Calculated properties

Zn2Ba2Sb2O (space group P63/mmc), at 600 kelvin by r2SCAN+rVV10 => frequency below which heat is carried in 100 nm grains (50%) 57 cm-1, frequency below which heat is carried in 100 nm grains (90%) 115 cm-1
bismuth aluminum selenide BiAl2Se4 (space group P4/nnc), mobile holes (h⁺) by HSE06+SOC => Seebeck coefficient at 600 K (doping 1e+18 per cm³) 766 μV/K, Seebeck coefficient at 600 K (doping 1e+19 per cm³) 568 μV/K, Seebeck coefficient at 600 K (doping 1e+20 per cm³) 370 μV/K, Seebeck coefficient at 600 K (doping 1e+21 per cm³) 172 μV/K
HfZrSi2O8 (space group I-4m2) by r²SCAN => mean on site force constant (Hf) 372 N/m, mean on site force constant (Zr) 378 N/m, mean on site force constant (Si) 744 N/m, mean on site force constant (O) 321 N/m
V11Al (space group Immm) by r²SCAN => log moment slope with log volume 5.67, hydrostatic bulk modulus 142 GPa
Na2AgNiO4 (space group P2/m) by r2SCAN+U => mean Bader charge (Na) 0.87 e, mean Bader charge (Ag) 1.15 e, mean Bader charge (Ni) 1.43 e, mean Bader charge (O) -1.08 e
gallium telluride Ga2Te5 (space group Cc), conduction-band electrons by r2SCAN+SOC (remark: The undoped crystal's own electrons and holes change the coefficient by 10 μV/K or more up to 10¹⁹ per cm³ at 900 K, and the second set's often at heavier doping and lower temperature too. Those values hang on the gap, and on giving electrons and holes the same relaxation time. r2SCAN usually makes a gap too narrow. HSE06 gives these bands a gap of 1.11 eV) => Seebeck coefficient at 300 K (doping 1e+18 per cm³) -545 μV/K, Seebeck coefficient at 300 K (doping 1e+19 per cm³) -349 μV/K, Seebeck coefficient at 300 K (doping 1e+20 per cm³) -164 μV/K, Seebeck coefficient at 300 K (doping 1e+21 per cm³) -16 μV/K
RhCu2In intermetallic (space group I-4m2), V_Cu^0 (site 2 of 2), 32-atom simulation cell, with respect to the elemental phases by r²SCAN => defect formation energy 0.8 eV
YBiP2O8 (space group I-4m2), mobile holes (h⁺) by HSE06+SOC => Seebeck coefficient at 300 K (doping 1e+18 per cm³) 590 μV/K, Seebeck coefficient at 300 K (doping 1e+19 per cm³) 393 μV/K, Seebeck coefficient at 300 K (doping 1e+20 per cm³) 206 μV/K, Seebeck coefficient at 300 K (doping 1e+21 per cm³) 57 μV/K
film of silica(001) [P41212] on α-ZnAl2S4(100) by r2SCAN+rVV10 with HSE06 band edges => valence offset (film less substrate) -1.86 eV, conduction offset (film less substrate) 2.28 eV
praseodymium tungsten nitride Pr2WN4 (space group Fddd) by r²SCAN (remark: 4f levels left out) => energy above hull 26 meV/atom, density 7.40 g/cm³, formation energy with spin-orbit coupling -1.301 eV/atom
SiSeS (space group P2/m) by GGA-PBEsol => energy of formation -0.3 eV/atom
LiTiPdTl intermetallic (space group F-43m) by GGA-PBEsol => theoretical smallest direct gap 1.021 eV